Simulation summary

r2SCAN shifted to the HSE06 gap predicts that Mn2YS4 in P-1 has a 589 nm refractive index along an indicatrix axis inclined at 37° to b of 2.59, a refractive index n at 34° from [100] (λ = 589 nm) of 2.84 and a refractive index at 589 nm at 52° to the c axis of 3.01.
r2SCAN+U+rVV10 shifted to the HSE06 gap gives Co2AgCs3Cl8 in P-3m1 a refractive index for 589 nm light polarised normal to the c axis of 1.72 and a c-axis refractive index at 589 nm of 1.76.
r2SCAN+U shifted to the HSE06 gap gives MnSc2TiO6 in P21/c a principal refractive index at 589 nm (axis nearly normal to the ab plane) of 2.22, a refractive index n at 8° from [100] (λ = 589 nm) of 2.35 and a refractive index along the b axis at 589 nm of 2.38.
r2SCAN shifted to the HSE06 gap gives PuSc3Na4S8 in R-3m a refractive index for 589 nm light polarised normal to the c axis of 2.84 and a c-axis refractive index at 589 nm of 2.30.
r2SCAN shifted to the HSE06 gap with spin–orbit coupling gives LaCsPo2 in R-3m a refractive index for 589 nm light polarised normal to the c axis of 3.55 and a c-axis refractive index at 589 nm of 2.96.
r2SCAN+rVV10 shifted to the HSE06 gap gives YTl2KBr6 in R3 a refractive index for 589 nm light polarised normal to the c axis of 1.96 and a c-axis refractive index at 589 nm of 1.92.
r2SCAN+rVV10 shifted to the HSE06 gap gives CsAsH2 in Pmmn an index of refraction for a-polarized light (589 nm) of 1.83, a refractive index along the b axis at 589 nm of 2.01 and a c-axis refractive index at 589 nm of 1.91.
r2SCAN shifted to the HSE06 gap gives TaFrTeO6 in P312 a refractive index for 589 nm light polarised normal to the c axis of 1.86 and a c-axis refractive index at 589 nm of 1.76.
r2SCAN+rVV10 shifted to the HSE06 gap predicts that C15H20N4 in C2/m has a refractive index at 589 nm at 34° to the c axis of 1.71, a refractive index n at 42° from [100] (λ = 589 nm) of 1.74 and a refractive index along the b axis at 589 nm of 1.77.
r2SCAN+rVV10 shifted to the HSE06 gap gives CuAgLiBr4 in Imma an index of refraction for a-polarized light (589 nm) of 1.61, a refractive index along the b axis at 589 nm of 2.39 and a c-axis refractive index at 589 nm of 1.18.
r2SCAN+rVV10 shifted to the HSE06 gap predicts that SmRb3P2S8 in P21 has a refractive index at 589 nm at 38° to the c axis of 2.12, a refractive index along the b axis at 589 nm of 2.16 and a refractive index n at 38° from [100] (λ = 589 nm) of 2.20.
r2SCAN+rVV10 shifted to the HSE06 gap predicts that C12H20Cl2N2OPt in P-1 has a refractive index at 589 nm at 39° to the c axis of 1.70, a 589 nm refractive index along an indicatrix axis inclined at 14° to b of 1.82 and a refractive index n at 34° from [100] (λ = 589 nm) of 1.88.
r2SCAN shifted to the HSE06 gap gives PuZnKO5 in C2/c a refractive index along the b axis at 589 nm of 2.32, a refractive index n at 13° from [100] (λ = 589 nm) of 2.33 and a refractive index at 589 nm at 13° to the c axis of 2.39.
r2SCAN shifted to the HSE06 gap predicts that MoNbAgO6 in P-31c has a refractive index for 589 nm light polarised normal to the c axis of 3.00 and a c-axis refractive index at 589 nm of 3.01.
r2SCAN+rVV10 shifted to the HSE06 gap predicts that KYMgSe3 in Cmcm has an index of refraction for a-polarized light (589 nm) of 2.39, a refractive index along the b axis at 589 nm of 2.26 and a c-axis refractive index at 589 nm of 2.35.
r2SCAN shifted to the HSE06 gap gives V2PdO6 in C2/c a refractive index at 589 nm normal to the ab plane of 2.26, a refractive index along the b axis at 589 nm of 2.67 and an index of refraction for a-polarized light (589 nm) of 2.80.